DFT results

Q: What does DFT (r2SCAN) give for YSi in Cmcm?
A: The cell volume is 349.0 Å³, the number of atoms in the cell is 16 and the volume per atom is 21.81 Å³.